Computed values

Crystal, Functional, Valence offset (film less substrate) [eV], Conduction offset (film less substrate) [eV]
cubic NaF(100)/hexagonal MoTe2(0001) heterojunction, r²SCAN+rVV10 with HSE06 band edges, -3.11, 4.52
"cubic PtP2(110)/tetragonal ZnSiAs2(110) heterojunction, lattice match 2", r²SCAN+rVV10 with HSE06 band edges, -0.224, -0.160